{"compound": "Sr2LaZn6", "space_group": "No. 191", "method": "r2SCAN", "main component Vzz of the EFG tensor at Sr [×10²¹ V/m²]": -1.44, "Sr quadrupolar asymmetry parameter ηQ": 0.00, "modulus of the strontium nuclear quadrupole coupling e²Qq/h [MHz]": 10.6, "highest Sr NQR frequency [MHz]": 1.77, "main component Vzz of the EFG tensor at La [×10²¹ V/m²]": -9.28, "La quadrupolar asymmetry parameter ηQ": 0.00}
{"compound": "HfNiCuIn", "space_group": "No. 216", "system": "-2% isotropic strain within the (001) plane", "method": "MS0", "density of states N(E) averaged over approximately EF ± 0.2 eV [states/eV per atom]": 0.399, "mean carrier speed at the Fermi energy [10⁵ m/s]": 4.530, "total energy per atom referenced to zero strain [meV atom⁻¹]": 5.466, "avg. in-plane stress (+ = tension) [GPa]": -3.125}
{"compound": "Ca2Ir3Si", "space_group": "R-3m", "method": "PBEsol", "density of states N(E) averaged over approximately EF ± 0.2 eV [states/eV per atom]": 0.636, "Hill shear modulus [GPa]": 65.55, "isotropic Young's modulus in the Voigt–Reuss–Hill (VRH) scheme [GPa]": 173.3, "second-order elastic constant C11 [GPa]": 283.1, "second-order elastic constant C12 [GPa]": 119.9, "second-order elastic constant C13 [GPa]": 101.7}
{"compound": "CuRh4Ti5", "space_group": "No. 123", "method": "PBEsol", "enthalpy of formation [eV/atom]": -0.61}